Simulation summary

- Fe3RhSb8 (space group P2/m): r2SCAN energy above the hull (EAH) 85 meV atom⁻¹, cohesive energy (E_coh) 3.38 eV per atom, DOS(E_F) 0.28 per eV per atom, bare electronic specific heat coefficient γ 7.8 mJ/(mol K²), density 8.05 g/cm3, formation energy per atom including spin-orbit coupling -0.060 eV per atom
- Ag6ZnF12 (space group R-3): r2SCAN C_V at 50 K 139 J/(mol K), C_V at 100 K 279 J/(mol K), C_V at 200 K 399 J/(mol K), C_V at 298 K 435 J/(mol K), C_V at 600 K 464 J/(mol K), C_V at 1000 K 469 J/(mol K)
- TbGa₃ (space group P6₃/mmc): r2SCAN energy above the hull (EAH) 0.0 meV atom⁻¹, DOS(E_F) 0.25 per eV per atom, bare electronic specific heat coefficient γ 2.32 mJ/(mol K²), density 7.98 g/cm3
- CsTmS₂ (space group R3̄m): r2SCAN+rVV10 S_vib(50 K) 22.4 J/(mol K), S_vib(100 K) 57.6 J/(mol K), S_vib(200 K) 111.6 J/(mol K), S_vib(298 K) 148.4 J/(mol K), S_vib(600 K) 216.0 J/(mol K), S_vib(1000 K) 266.4 J/(mol K)
- TiFeCoGe (space group F4̄3m): r2SCAN energy above the hull (EAH) 82 meV atom⁻¹, cohesive energy (E_coh) 4.87 eV per atom, DOS(E_F) 0.27 per eV per atom, bare electronic specific heat coefficient γ 2.56 mJ/(mol K²), density 7.98 g/cm3
- LiV(PO4)F (space group P-1): r2SCAN+U S_vib(50 K) 4.8 J/(mol K), S_vib(100 K) 24.8 J/(mol K), S_vib(200 K) 77.6 J/(mol K), S_vib(298 K) 125.6 J/(mol K), S_vib(600 K) 236.0 J/(mol K), S_vib(1000 K) 330.4 J/(mol K)
- MgAu₁₁ (space group Cmmm): r2SCAN energy above the hull (EAH) 3 meV atom⁻¹, cohesive energy (E_coh) 3.42 eV per atom, DOS(E_F) 0.28 per eV per atom, bare electronic specific heat coefficient γ 7.9 mJ/(mol K²), density 17.38 g/cm3, formation energy per atom including spin-orbit coupling -0.139 eV per atom
- LaMg11Ag (space group C2/m): r2SCAN energy above the hull (EAH) 0.0 meV atom⁻¹, cohesive energy (E_coh) 2.08 eV per atom, DOS(E_F) 0.38 per eV per atom, bare electronic specific heat coefficient γ 11.7 mJ/(mol K²), density 2.82 g/cm3
- LaRhGa₄Si₂ (space group P4/mmm): PBEsol+DMFT Sommerfeld coefficient 4.512 mJ/(mol K²)
- ErCr₂Ga₂ (space group I4/mmm): PBEsol+DMFT Sommerfeld coefficient 14.220 mJ/(mol K²)
- Li3NbO4 (space group I-43m): r2SCAN S_vib(50 K) 4.0 J/(mol K), S_vib(100 K) 20.8 J/(mol K), S_vib(200 K) 76.8 J/(mol K), S_vib(298 K) 129.6 J/(mol K), S_vib(600 K) 248.0 J/(mol K), S_vib(1000 K) 344.8 J/(mol K)
- LaPt₂In₇ (space group I4/mmm): r2SCAN energy above the hull (EAH) 0.0 meV atom⁻¹, cohesive energy (E_coh) 3.83 eV per atom, DOS(E_F) 0.31 per eV per atom, bare electronic specific heat coefficient γ 7.3 mJ/(mol K²), density 9.32 g/cm3, formation energy per atom including spin-orbit coupling -0.609 eV per atom
- Zr₆ZnIn₅ (space group Cmmm): r2SCAN energy above the hull (EAH) 18 meV atom⁻¹, cohesive energy (E_coh) 4.37 eV per atom, DOS(E_F) 0.66 per eV per atom, bare electronic specific heat coefficient γ 18.6 mJ/(mol K²), density 7.69 g/cm3
- Mn₆GaC (space group R3̄): r2SCAN energy above the hull (EAH) 51 meV atom⁻¹, cohesive energy (E_coh) 3.80 eV per atom, DOS(E_F) 0.74 per eV per atom, bare electronic specific heat coefficient γ 14.00 mJ/(mol K²), density 6.60 g/cm3
- Pt₂Ni₂GeSi (space group P4mm): PBEsol+DMFT Sommerfeld coefficient 1.680 mJ/(mol K²)
- Y₂Pd₂Ge (space group C2/c): r2SCAN energy above the hull (EAH) 64 meV atom⁻¹, cohesive energy (E_coh) 5.00 eV per atom, DOS(E_F) 0.33 per eV per atom, bare electronic specific heat coefficient γ 3.85 mJ/(mol K²), density 7.59 g/cm3
- Sc4Rh2Ga (space group R-3m): r2SCAN energy above the hull (EAH) 96 meV atom⁻¹, cohesive energy (E_coh) 5.02 eV per atom, DOS(E_F) 0.55 per eV per atom, bare electronic specific heat coefficient γ 9.03 mJ/(mol K²), density 5.65 g/cm3
- Sc₅Pd₄Si₆ (space group Immm): r2SCAN C_V at 50 K 63 J/(mol K), C_V at 100 K 180 J/(mol K), C_V at 200 K 294 J/(mol K), C_V at 298 K 333 J/(mol K), C_V at 600 K 363 J/(mol K), C_V at 1000 K 370 J/(mol K)
- InSi₃N₅ (space group Pna2₁): PET-MAD, harmonic, at constant volume, on a structure that the potential relaxed and DFT didn't constant-volume heat capacity C_V at 298 K (MLIP, harmonic approximation) 132.3 J/(mol K)
- MoCo2Pt (space group I-4m2): r2SCAN energy above the hull (EAH) 116 meV atom⁻¹, cohesive energy (E_coh) 5.25 eV per atom, DOS(E_F) 0.52 per eV per atom, bare electronic specific heat coefficient γ 4.88 mJ/(mol K²), density 13.01 g/cm3, formation energy per atom including spin-orbit coupling -0.058 eV per atom
- YbRh(CO₃)₂ (space group P1̄): r2SCAN energy above the hull (EAH) 92 meV atom⁻¹, cohesive energy (E_coh) 5.68 eV per atom, DOS(E_F) 0.59 per eV per atom, bare electronic specific heat coefficient γ 14.0 mJ/(mol K²), density 5.77 g/cm3, formation energy per atom including spin-orbit coupling -1.713 eV per atom
- Mg₃Cu₈Ga (space group R3m): r2SCAN energy above the hull (EAH) 46 meV atom⁻¹, cohesive energy (E_coh) 3.37 eV per atom, DOS(E_F) 0.42 per eV per atom, bare electronic specific heat coefficient γ 11.9 mJ/(mol K²), density 6.56 g/cm3
- Hf₂Ti₄CN₅ (space group P3m1): PBEsol+DMFT Sommerfeld coefficient 10.79 mJ/(mol K²)
- HfTi₂Fe₃ (space group P4/mmm): r2SCAN energy above the hull (EAH) 54 meV atom⁻¹, cohesive energy (E_coh) 5.12 eV per atom, DOS(E_F) 0.22 per eV per atom, bare electronic specific heat coefficient γ 3.18 mJ/(mol K²), density 8.98 g/cm3, formation energy per atom including spin-orbit coupling -0.168 eV per atom